{"formula": "Ge5Te4Se", "sg": "C2/m", "xc": "r2SCAN+SOC", "remark": "The undoped crystal's own electrons and holes change the coefficient by 10 μV/K or more up to 10¹⁸ per cm³ at 300 K, up to 10¹⁹ at 600 K and up to 10²⁰ at 900 K, and the second set's often at heavier doping and lower temperature too. Those values hang on the gap, and on giving electrons and holes the same relaxation time. r2SCAN usually makes a gap too narrow. HSE06 gives these bands a gap of 0.28 eV", "undoped electrical conductivity over relaxation time at 300 K [×10¹⁸ per Ω m s]": 0.72, "undoped electrical conductivity over relaxation time at 600 K [×10¹⁸ per Ω m s]": 4.4, "undoped electrical conductivity over relaxation time at 900 K [×10¹⁸ per Ω m s]": 12}
{"formula": "GaAgTeSe", "sg": "I212121", "xc": "HSE06+SOC", "undoped electrical conductivity over relaxation time at 600 K [×10¹⁸ per Ω m s]": 2.8e-05, "undoped electrical conductivity over relaxation time at 900 K [×10¹⁸ per Ω m s]": 0.0026}